Computed values

* triclinic NpI2Cl5 (P-1): r2SCAN+rVV10 shifted to the HSE06 gap calculated energy difference ΔE (absorption onset minus band gap) 0.06 eV, 589 nm absorption coefficient due to k-conserving transitions 6.7 per μm, ideal solar cell efficiency for a 0.5 μm thick absorber with direct absorption only 24.8 %
* monoclinic RbPbMnBr5 (C2/c): r2SCAN+U+rVV10 magnetic moment per atom 0.00 Bohr magnetons per atom
* orthorhombic ZrTi2Sb3 (Pmc21): DFT-r2SCAN volume 22.7 Å³/atom
* monoclinic SrSi7N10 (Pc), N_i, in the growth regime where the defect forms most readily: r2SCAN with HSE06 band edges defect formation energy at mid-gap 4.12 eV